Task: estimate the r2SCAN result for cubic Ta2TcRu [Fm-3m].
Answer: cell volume V 252.5 Å³, number of atoms in the cell 16 and volume per atom 15.78 Å³

Q: What does r2SCAN give for PbSnTe2 [P4/mmm]?
A: The cell volume V (Z = 1) is 134.6 Å³.

Q: What does PET-OMat-S (machine-learned potential) give for trigonal RbCaVCl6 [P312]?
A: The cell volume V (Z = 1) is 288.8 Å³.

Task: estimate the PBEsol result for HgS [P63mc].
Answer: cell volume V 509.5 Å³ and number of formula units Z 10

Q: What does r²SCAN+rVV10 give for monoclinic Sr3Ga2As4 [C2/m]?
A: The cell volume V is 474.3 Å³, the number of formula units Z is 2 and the volume per atom is 26.35 Å³.

Task: estimate the r²SCAN+rVV10 result for orthorhombic Zn3O2Te [Cmc21].
Answer: cell volume V 375.6 Å³ and number of atoms in the cell 24

Q: What does r2SCAN give for YMgS2F [P4/nmm]?
A: The cell volume V (Z = 2) is 169.9 Å³.

Q: What does GFN1-xTB (tight binding) give for orthorhombic ordered In0.25Ga0.25Al0.5P [Pmm2]?
A: The cell volume V (8 atoms) is 181.6 Å³ and the volume per atom is 22.70 Å³.

Q: What does HSEsol give for Nb2WGe2 [P4/mbm]?
A: The cell volume V (Z = 2) is 156.9 Å³.

Q: What does PBEsol give for tetragonal Ba2HfS4 [I4/mmm]?
A: The cell volume V is 372.1 Å³ and the number of formula units Z is 2.

Q: What does PET-OMAD-S (machine-learned potential) give for hcp gallium?
A: The cell volume V (2 atoms) is 35.61 Å³ and the volume per atom is 17.81 Å³.

Q: What does rSCAN give for cubic lead titanate?
A: The cell volume V (5 atoms) is 60.89 Å³.

Task: estimate the LDA result for tetragonal HgGeSeTe [P4/mmm].
Answer: cell volume V 96.54 Å³, number of atoms in the cell 4 and volume per atom 24.13 Å³

Task: estimate the r2SCAN result for RaSc(BO3)F2 [P-62c].
Answer: cell volume V (16 atoms) 219.2 Å³ and volume per atom 13.70 Å³

Task: estimate the EAM (force field) result for rhombohedral WCo [R-3m].
Answer: cell volume V (hexagonal axes, 6 atoms) 86.40 Å³

Q: What does r²SCAN+U give for monoclinic V3Si2O8 [Pc]?
A: The cell volume V is 263.1 Å³, the number of atoms in the cell is 26 and the volume per atom is 10.12 Å³.

Task: estimate the r2SCAN result for hexagonal YNbN2 [P63/mmc].
Answer: cell volume V 97.38 Å³ and number of atoms in the cell 8

Q: What does SevenNet-l3i5 (machine-learned potential) give for tetragonal BaCdPt2Ga [I-4m2]?
A: The cell volume V (Z = 2) is 232.2 Å³ and the volume per atom is 23.22 Å³.

Task: estimate the PBEsol result for monoclinic Li7Mg5Ni4Ag2 [Cm].
Answer: cell volume V 533.3 Å³ and number of formula units Z 2

Task: estimate the rev-vdW-DF2 result for tetragonal Cs3KCuCl5 [P4mm].
Answer: cell volume V 328.2 Å³ and number of atoms in the cell 10

Task: estimate the r2SCAN result for orthorhombic FeSn22SbO48 [Cmm2].
Answer: cell volume V 1729 Å³ and number of formula units Z 2

Q: What does SCAN+rVV10 give for tetragonal ordered Mg0.25Cd0.5Zn0.25S [P-42m]?
A: The cell volume V (8 atoms) is 181.8 Å³.

Q: What does PBEsol give for hexagonal Mg2Ni?
A: The cell volume V is 299.2 Å³ and the number of formula units Z is 6.

Task: estimate the r2SCAN result for tetragonal LaNi2Al2 [I4/mmm].
Answer: cell volume V 180.0 Å³, number of formula units Z 2 and volume per atom 18.00 Å³